Computed values

Compound & Space group & Case & Theory & Remark & Surface energy [J/m2] \\
\hline
Zr4Zn2O & Fd-3m & (311) surface & DFT-r2SCAN & - & 1.86 \\
(102) Be2PoTe surface & I-42d & - & DFT-r2SCAN & - & 0.39 \\
(011) RbBaPS4 surface & Pnma & Rb termination above S & r²SCAN+rVV10 & - & 0.34 \\
(310) Ag3Sn2Te4 surface & C2/c & - & r²SCAN+rVV10 & perhaps lowered by a distortion & 0.44 \\
(01-12) Nd4Ti3O12 surface & R-3 & - & DFT-r2SCAN & - & 1.23 \\
(100) LaS2 surface & Pnma & a half layer of S termination above a half layer of S, LaS, LaS and S & DFT-r2SCAN & - & 0.73 \\
(110) TaVMo surface & Imma & - & DFT-r2SCAN & - & 3.32 \\
(001) SrB2O4 surface & Pbcn & - & DFT-r2SCAN & - & 0.38 \\
(100) Ca6Al2O surface & C2/m & - & DFT-r2SCAN & - & 0.66 \\
(101) ordered CuTe0.75S0.25 surface & Pmn21 & - & r²SCAN+rVV10 & - & 0.43 \\
(01-1) CuNb2Br2F12 surface & P-1 & - & r²SCAN+rVV10 & - & 0.21 \\
SrRh6As4 & P-6m2 & (20-21) surface & DFT-r2SCAN & - & 1.14 \\
(021) Li5Ni4GaTi2O12 surface & C2 & - & DFT-r2SCAN & may be polar & 1.38 \\
(10-17) TiW7 surface & R-3m & - & r²SCAN+rVV10 & - & 4.24 \\
(11-23) Mn3TeO6 surface & R-3 & - & r²SCAN+U & may be polar & 0.95 \\
(010) BaPbBi4Nb4O18 surface & Amm2 & - & DFT-r2SCAN & - & 1.05 \\